We ran PET-OMat-S (machine-learned potential) on Au5In2 in Cccm and found that its unit cell volume is 552.8 Å³ and its number of formula units Z is 4.

We ran DFT (r2SCAN) on Sc3AlO in Pmmm and found that its unit cell volume (Z = 1) is 85.71 Å³ and its volume per atom is 17.14 Å³.

When CsYbGaTe3 in Cmcm is calculated with r2SCAN+rVV10, the unit cell volume (Z = 4) is 882.2 Å³.

When MnMoCl₆ in #148 is calculated with r2SCAN+U+rVV10, the unit cell volume (hexagonal axes, 24 atoms) is 541.2 Å³ and the volume per atom is 22.55 Å³.

When HfZr2TiO8 in C222 is calculated with DFT-PBEsol, the unit cell volume is 321.5 Å³, the number of formula units Z is 2 and the volume per atom is 13.40 Å³.

When NbW3 in P4/mmm is calculated with DFT (r2SCAN), the unit cell volume (Z = 1) is 65.40 Å³.

When PtPd3CuAl3 in P4mm is calculated with DFT-PBE, the unit cell volume (8 atoms) is 114.7 Å³.

When Sr₃Cd₄La in #123 is calculated with DFT (r2SCAN), the unit cell volume is 257.7 Å³, the number of formula units Z is 1 and the volume per atom is 32.22 Å³.

When beta-Sn in #141 is calculated with DFT-PBE, the unit cell volume is 113.4 Å³ and the number of atoms in the cell is 4.

When TaNbSe in P4mm is calculated with HSE06+D3(BJ), the unit cell volume (Z = 2) is 103.5 Å³.

When In3AlTe6 in R3 is calculated with DFT-PBEsol, the unit cell volume (hexagonal axes) is 913.7 Å³, the number of formula units Z is 3 and the volume per atom is 30.46 Å³.

We ran DFT (r2SCAN) on BaRhCoAs₂ in #119 and found that its unit cell volume is 204.1 Å³ and its number of formula units Z is 2.

We ran SevenNet-0+D3(BJ) (machine-learned potential) on La4H3FCl8 in Imm2 (remark: doubtful: it relaxed to a cell whose proportions differ from the given one's by over 8%) and found that its unit cell volume (32 atoms) is 689.4 Å³ and its volume per atom is 21.54 Å³.

We ran DFT (r2SCAN) on RuCuAl₁₂ in #38 and found that its unit cell volume (28 atoms) is 434.5 Å³.

When high quartz (SiO₂) is calculated with revPBE, the unit cell volume is 127.2 Å³, the number of atoms in the cell is 9 and the volume per atom is 14.13 Å³.

We ran PBE+U on NaMnP₃O₉ in #188 and found that its unit cell volume (Z = 2) is 377.2 Å³.

When Cd₂HgMgSSe₃ in #6 is calculated with PET-OMat-S (machine-learned potential), the unit cell volume is 226.7 Å³, the number of formula units Z is 1 and the volume per atom is 28.33 Å³.

When Ga₃NAs₂ in #156 is calculated with DFT (LDA), the unit cell volume is 110.2 Å³, the number of formula units Z is 1 and the volume per atom is 18.37 Å³.

When BaLa₂In₂S₇ in #55 is calculated with r2SCAN0, the unit cell volume (24 atoms) is 593.0 Å³.

When MgCdZnSe₃ in #44 is calculated with DFT (r2SCAN), the unit cell volume (Z = 2) is 310.4 Å³.

When AlB₂N₃ in #9 is calculated with DFT-PBEsol, the unit cell volume (24 atoms) is 214.0 Å³ and the volume per atom is 8.918 Å³.

When CuP2CrSe6 in C2 is calculated with r2SCAN+rVV10, the unit cell volume is 444.0 Å³ and the number of atoms in the cell is 20.

When La₂BiTe in #59 is calculated with DFT (r2SCAN), the unit cell volume (8 atoms) is 285.0 Å³.

When C2H12F6N6Ti in C2/m is calculated with HSE06+D3(BJ), the unit cell volume is 528.9 Å³ and the number of atoms in the cell is 54.